DFT results

Ag3CsTe4Zr (No. 11); r2SCAN+rVV10; cell volume V 595.6 Å³; number of formula units Z 2
SrHfO3 (Cmcm); r2SCAN meta-GGA (remark: doubtful: two programs disagree under PBEsol); cell volume V (Z = 4) 418.5 Å³
Cu2In3NiSc2Zr (No. 38); r2SCAN meta-GGA; cell volume V 326.5 Å³; number of atoms in the cell 18
ordered Zr0.25Hf0.75Si (No. 36); MACE-MPA-0 (machine-learned potential); cell volume V (32 atoms) 548.9 Å³